Calculated properties

MnInWO6 (space group P42nm) by r²SCAN+U -> electron density-of-states effective mass 5.4 m_e, effective conduction band density of states (300 K) 3.1e+20 cm⁻³, splitting between the lowest CB and the next like-spin CB 0.00 eV, spin splitting between the conduction band edges 0.85 eV, effective mass of a hole (m*_h) 1.6 m_e, density-of-states mass m_d* for holes 2.6 m_e
Mg2B2O5 (dimagnesium diborate) (space group #14) by DFT-r2SCAN -> electron density-of-states effective mass 0.49 m_e, effective conduction band density of states (300 K) 8.6e+18 cm⁻³, energy separation between the two lowest conduction bands 0.90 eV, effective mass of a hole (m*_h) 18 m_e, density-of-states mass m_d* for holes 22 m_e, N_V (300 K) 2.6e+21 cm⁻³
NaSrBO3 (sodium strontium orthoborate) (space group #14) by DFT-r2SCAN -> electron density-of-states effective mass 0.58 m_e, effective conduction band density of states (300 K) 1.1e+19 cm⁻³, energy separation between the two lowest conduction bands 0.64 eV, effective mass of a hole (m*_h) 3.5 m_e, density-of-states mass m_d* for holes 8.2 m_e, N_V (300 K) 5.9e+20 cm⁻³
Cu2Pt(NH3)2(CN)6 (space group #164) by r²SCAN+rVV10 -> electron density-of-states effective mass 10 m_e, effective conduction band density of states (300 K) 8.4e+20 cm⁻³, energy separation between the two lowest conduction bands 0.00 eV, effective mass of a hole (m*_h) 8.3 m_e, density-of-states mass m_d* for holes 18 m_e, N_V (300 K) 1.8e+21 cm⁻³
La2CuFeO6 (space group #148) by r²SCAN+U -> electron density-of-states effective mass 3.0 m_e, effective conduction band density of states (300 K) 1.3e+20 cm⁻³, splitting between the lowest CB and the next like-spin CB 1.12 eV, spin splitting between the conduction band edges 1.67 eV, effective mass of a hole (m*_h) 0.58 m_e, density-of-states mass m_d* for holes 1.5 m_e
Er3Al5O12 (space group Ia-3d) by DFT-r2SCAN -> electron density-of-states effective mass 1.0 m_e, effective conduction band density of states (300 K) 2.6e+19 cm⁻³, energy separation between the two lowest conduction bands 0.28 eV, effective mass of a hole (m*_h) 3.2 m_e, density-of-states mass m_d* for holes 5.1 m_e, N_V (300 K) 2.9e+20 cm⁻³
C8H9NO6 (space group #7) by r²SCAN+rVV10 -> electron density-of-states effective mass 5.1 m_e, effective conduction band density of states (300 K) 2.9e+20 cm⁻³, energy separation between the two lowest conduction bands 0.00 eV, effective mass of a hole (m*_h) 3.0 m_e, density-of-states mass m_d* for holes 3.1 m_e, N_V (300 K) 1.4e+20 cm⁻³
RbCuCl3 (rubidium copper trichloride) (space group #15) by r²SCAN+rVV10 -> electron density-of-states effective mass 11 m_e, effective conduction band density of states (300 K) 9.4e+20 cm⁻³, splitting between the lowest CB and the next like-spin CB 0.00 eV, effective mass of a hole (m*_h) 17 m_e, density-of-states mass m_d* for holes 10 m_e, N_V (300 K) 8.4e+20 cm⁻³
Ca2AgIrO6 (space group #1) by DFT-r2SCAN -> electron density-of-states effective mass 3.4 m_e, effective conduction band density of states (300 K) 1.6e+20 cm⁻³, splitting between the lowest CB and the next like-spin CB 0.23 eV, effective mass of a hole (m*_h) 2.8 m_e, density-of-states mass m_d* for holes 2.9 m_e, N_V (300 K) 1.2e+20 cm⁻³
Sr4Sb2O (space group #11) by r²SCAN+rVV10 -> electron density-of-states effective mass 0.27 m_e, effective conduction band density of states (300 K) 3.5e+18 cm⁻³, energy separation between the two lowest conduction bands 0.10 eV, effective mass of a hole (m*_h) 0.51 m_e, density-of-states mass m_d* for holes 0.79 m_e, N_V (300 K) 1.8e+19 cm⁻³
KHC5O4S2 (space group P21/c) by r²SCAN+rVV10 -> electron density-of-states effective mass 5.6 m_e, effective conduction band density of states (300 K) 3.3e+20 cm⁻³, energy separation between the two lowest conduction bands 0.00 eV, effective mass of a hole (m*_h) 13 m_e, density-of-states mass m_d* for holes 10 m_e, N_V (300 K) 8e+20 cm⁻³
Er2Ti2O5S2 (space group #139) by DFT-r2SCAN -> electron density-of-states effective mass 2.1 m_e, effective conduction band density of states (300 K) 7.7e+19 cm⁻³, energy separation between the two lowest conduction bands 0.02 eV, effective mass of a hole (m*_h) 0.79 m_e, density-of-states mass m_d* for holes 2.5 m_e, N_V (300 K) 9.8e+19 cm⁻³
Na2BaUF8 (space group P1) by r²SCAN+U -> electron density-of-states effective mass 25 m_e, effective conduction band density of states (300 K) 3.1e+21 cm⁻³, splitting between the lowest CB and the next like-spin CB 0.23 eV, spin splitting between the conduction band edges 1.11 eV, density-of-states mass m_d* for holes 25 m_e, N_V (300 K) 3.2e+21 cm⁻³
KNiInF6 (space group #163) by r²SCAN+U -> electron density-of-states effective mass 0.44 m_e, effective conduction band density of states (300 K) 7.4e+18 cm⁻³, splitting between the lowest CB and the next like-spin CB 0.54 eV, spin splitting between the conduction band edges 0.06 eV, density-of-states mass m_d* for holes 29 m_e, N_V (300 K) 3.8e+21 cm⁻³
K4UNb3O12 (space group #229) by r²SCAN+U -> electron density-of-states effective mass 2.7 m_e, effective conduction band density of states (300 K) 1.1e+20 cm⁻³, splitting between the lowest CB and the next like-spin CB 0.00 eV, density-of-states mass m_d* for holes 20 m_e, N_V (300 K) 2.2e+21 cm⁻³, E(VB) − E(VB−1) in the spin channel of the valence-band maximum 0.87 eV
Sn2Sb2Se5 (space group #164) by r²SCAN+rVV10 -> electron density-of-states effective mass 0.24 m_e, effective conduction band density of states (300 K) 3e+18 cm⁻³, energy separation between the two lowest conduction bands 0.63 eV, effective mass of a hole (m*_h) 0.26 m_e, density-of-states mass m_d* for holes 0.95 m_e, N_V (300 K) 2.3e+19 cm⁻³